Calculated properties

## HfZr2Ni2Pd2As4 (space group Pm, No. 6)
r2SCAN meta-GGA results
formation energy from the elements: -0.85 eV/atom

## As3Se2 (space group R-3m, No. 166)
optB86b-vdW results
average volume per atom: 21.3 Å3/atom